Computed values

* Na4BeAlSi4O12Cl (#82): r2SCAN meta-GGA powder SHG coefficient 0.32 pm/V, max. d_SHG (all polarizations parallel) 0.44 pm/V, Miller's delta 0.166 pm/V
* RbCa(CO3)F (#189): r2SCAN meta-GGA powder SHG coefficient 0.82 pm/V, max. d_SHG (all polarizations parallel) 1.18 pm/V, Miller's delta 0.339 pm/V
* ε-Zn(OH)2: r2SCAN meta-GGA powder SHG coefficient 0.15 pm/V, max. d_SHG (all polarizations parallel) 0.21 pm/V, Miller's delta 0.037 pm/V
* MgZrWO6 (#102): r2SCAN meta-GGA powder SHG coefficient 2.66 pm/V, max. d_SHG (all polarizations parallel) 6.54 pm/V, Miller's delta 0.046 pm/V